Compound  Symmetry  Functional  Other spins edge below the valence band top [eV]  Other spins edge above the conduction band bottom [eV]
PuTeO<sub>5</sub>  Pbcm  r2SCAN+rVV10  0.18  0.35
Tutton salt Tl<sub>2</sub>Ni(SO<sub>4</sub>)<sub>2</sub>·6H<sub>2</sub>O  -  r2SCAN+U  0.04  0.29